ordered InP0.25As0.75 (space group I-42m, #121) | DFT (PBEsol) | incompressibility: 58 GPa